Calculated properties

Formula & Symmetry & Method & Result \\
\hline
ZrVSn & No. 139 & r²SCAN & minimum V–Sn interatomic distance 2.81 Å; minimum Zr–Sn interatomic distance 2.91 Å \\
BaSr2Po3 & P-3m1 & r2SCAN+rVV10 & minimum Sr–Po interatomic distance 3.42 Å; minimum Ba–Po interatomic distance 3.54 Å \\
Chevrel phase CdMo6S8 & - & r²SCAN & minimum Mo–S interatomic distance 2.41 Å; minimum Cd–S interatomic distance 2.45 Å \\
RaDyAgTe3 & Cmcm & r2SCAN+rVV10 & minimum Ag–Te interatomic distance 2.79 Å; minimum Dy–Te interatomic distance 3.08 Å; minimum Ra–Te interatomic distance 3.54 Å \\